Calculated properties

Compound & Space group & Method & Result \\
\hline
Tl₂BiOF₅ & #107 & r²SCAN & lowest zone-centre optic mode frequency (negative when imaginary) -36.73 1/cm; average electronic part of the relative permittivity 3.015; directionally averaged long-wavelength refractive index 1.736 \\
Ru₃Cu₂Ag & #156 & PBEsol & lowest zone-centre optic mode frequency (negative when imaginary) 52.14 1/cm \\